Calculated properties

Ta0.25Ti0.75B2 (P6/mmm), random alloy
functional: r2SCAN
enthalpy of mixing: -29.5 meV atom⁻¹
enthalpic interaction parameter: -0.472 eV per shared site
net spin magnetic moment per atom: 0.00 μB/atom
theoretical density: 6.57 g cm⁻³
deviation from Vegard's law, (V − V_Vegard)/V_Vegard: 0.0 %

HgPF6Br (P1)
functional: r2SCAN+rVV10
mean Bader atomic volume of mercury: 21.3 Å3
mean Bader atomic volume of phosphorus: 2.2 Å3
mean Bader atomic volume of bromine: 31.8 Å3
mean Bader atomic volume of fluorine: 13.7 Å3

V2MnSe2S2 (C2/m)
functional: r2SCAN
average Mn vibrational frequency ωav: 131 cm-1
average V vibrational frequency ωav: 217 cm-1
average Se vibrational frequency ωav: 164 cm-1
average S vibrational frequency ωav: 240 cm-1

GaIrNiHf (F-43m)
functional: r2SCAN
λ_dip (reflectance): 510 nm
reflectivity at the dip: 38 %

Tl2SiS3 (P-1), F on S's site, site 2i at 0.3 0.75 0.6
functional: HSE06
(−1/+1) transition level above the valence band: 2.28 eV
(−1/+1) transition level below the conduction band: 0.36 eV

HfAl2O5 (Cmcm)
functional: r2SCAN
Fröhlich α (holes): 5.76
mean LO phonon frequency ωLO: 50 meV

CoNbB2 (Pnma)
functional: r2SCAN
d(log moment)/d(log volume): 2.06
modulus of hydrostatic compression: 275 GPa

IrNp3Rb2O12 (P1)
functional: r2SCAN+U
energy above hull (E_hull): 63 meV atom⁻¹
theoretical density: 6.61 g cm⁻³

PdNiMg2 (P4/mmm)
functional: r2SCAN
Mg-site Vzz: -0.02 ×10²¹ V/m²
Ni-site Vzz: -0.61 ×10²¹ V/m²
Ni-site field-gradient asymmetry parameter: 0.00
magnitude of the Ni quadrupole coupling constant: 2.39 MHz
Ni NQR frequency ν_NQR (highest line): 1.19 MHz
Pd-site Vzz: 0.28 ×10²¹ V/m²

RbCr4TiSe8 (C2/m)
functional: r2SCAN
Rb-site Vzz: 4.98 ×10²¹ V/m²
Rb-site field-gradient asymmetry parameter: 0.40
magnitude of the Rb quadrupole coupling constant: 16.1 MHz
Rb NQR frequency ν_NQR (highest line): 8.25 MHz
Ti-site Vzz: -3.64 ×10²¹ V/m²
Ti-site field-gradient asymmetry parameter: 0.45

Pt7Ni5 (Cmmm)
functional: r2SCAN
mean Bader atomic volume of nickel: 10.2 Å3
mean Bader atomic volume of platinum: 16.0 Å3

YGa6 (P4/nbm), (201) surface, ending in half a plane of Ga over half a plane of Ga and Ga
functional: r2SCAN
work function φ: 4.12 eV

LaNiSb2 (P4/nmm), -0.5% biaxial strain in the (110) plane
functional: HSE06
electronic DOS in a window of about ±0.2 eV centered on the Fermi energy: 0.409 states/eV per atom
strain energy per atom: 0.489 meV atom⁻¹
average of the two in-plane principal stresses (tension taken as positive): -0.704 GPa

L12 Ir3Ti, (001)-plane biaxial strain: +1%
functional: LDA
remark: without LO-TO splitting
highest-frequency Γ mode without LO–TO splitting: 217 cm-1

AgPbF4 (I4/mcm)
functional: r2SCAN
2p orbital population per F atom (occupied states): 5.6
occupied F 2p band centre relative to the VBM: -3.30 eV

ZrZnBi2O6 (R3)
functional: HSE06
calculated bandgap energy: 4.26 eV